DFT results

We ran r2SCAN on CrCo₆Ga₅ (space group Cmmm, no. 65) and found that its occupation n_3d per Cr atom is 5.1, its EF-referenced center of mass of the occupied Cr 3d partial DOS is -1.90 eV, its occupation n_3d per Co atom is 8.0, its EF-referenced center of mass of the occupied Co 3d partial DOS is -1.82 eV, its occupation n_4s per Ga atom is 1.1 and its EF-referenced center of mass of the occupied Ga 4s partial DOS is -7.64 eV.
When Bi2S3 (space group C2/m) is calculated with r2SCAN+rVV10 shifted to the HSE06 gap, the calculated onset energy in excess of the band gap Eg is 0.12 eV, the direct absorption onset at α = 10 μm⁻¹ is 2.31 eV, the linear absorption coefficient (direct transitions, 589 nm) is 6.0 per μm and the limiting efficiency of a 0.5-micrometre-thick solar cell based on the direct absorption spectrum is 23.4 %.
When TiVSi₄ (space group P6₄22, no. 181) is calculated with r2SCAN, the ρ is 4.43 g/cc, the energy above the convex hull of competing phases is 20 meV/atom, the atomization energy per atom is 5.16 eV/atom and the Fermi-level density of states is 0.27 per eV per atom.
When Fr₂CdSn (space group Cmcm, no. 63) is calculated with r2SCAN, the principal component of the electric field gradient at the francium site is -10.3 ×10²¹ V/m², the quadrupole asymmetry parameter for francium is 0.11, the principal component of the electric field gradient at the cadmium site is -24.8 ×10²¹ V/m², the quadrupole asymmetry parameter for cadmium is 0.30, the principal component of the electric field gradient at the tin site is -3.61 ×10²¹ V/m² and the quadrupole asymmetry parameter for tin is 0.96.
We ran r2SCAN with HSE06 band edges on Hᵢ in Ba₄Nb₂TeO₁₂ (space group R3m, no. 160) and found that its (1-/1+) defect level above the top of the valence band is 2.78 eV and its (1-/1+) defect level below the bottom of the conduction band is 1.66 eV.
When holes in the valence band of Sc₂WO₆ (space group P321, no. 150) is calculated with HSE06 + SOC (remark: The holes are so heavy that they may hop rather than move in bands, which the calculation assumes), the (PF/τ)_max (300 K) is 12 ×10¹⁰ W/(m K² s), the (PF/τ)_max (600 K) is 13 ×10¹⁰ W/(m K² s) and the (PF/τ)_max (900 K) is 14 ×10¹⁰ W/(m K² s).
We ran r2SCAN on Sc₆N₅H (space group C2/m, no. 12) and found that its total magnetic moment per atom is 0.00 Bohr magnetons per atom.
When TiNb₆Ga (space group Amm2, no. 38) is calculated with r2SCAN (remark: metallic, and in good metals electrons carry most of the heat), the κe (Wiedemann–Franz, 300 K) is 12 W/mK, the K/G is 5.02, the speed of longitudinal sound waves is 5.02 km/s, the speed of sound (transverse waves) is 1.99 km/s, the average sound velocity is 2.26 km/s, the Debye temperature (ΘD) is 258 K and the minimum phonon thermal conductivity is 0.74 W/mK.
When Sc₈Ru₂Ag (space group Imm2, no. 44) is calculated with r2SCAN, the unscreened intraband plasma energy is 1.78 eV, the smallest eigenvalue of the unscreened plasma frequency tensor is 1.25 eV, the lowest plasmon excitation energy is 12.32 eV, the solar absorptance of an opaque sample is 48 %, the visible light transmittance of a 10 nm film is 24 % and the width of the hyperbolic frequency range is 0.00 eV.
We ran HSE06 on KLiFeCl₄ (space group P2₁, no. 4) and found that its max abs(m) in Fe atomic spheres is 3.57 μ_B.
We ran r2SCAN on SrAl2 (space group Imma) and found that its magnitude of the Al quadrupole coupling constant is 1.85 MHz and its highest pure quadrupole resonance frequency of aluminum is 0.493 MHz.
We ran r2SCAN + SOC on YNbRh2Sb2 (space group Pmn21) and found that its valence-band spin splitting Δv is 0.00 meV, its valence-band spin-splitting coefficient α is 0.14 eV Å, its magnitude of the conduction-band spin splitting is 51 meV and its spin-splitting coefficient αCB is 0.63 eV Å.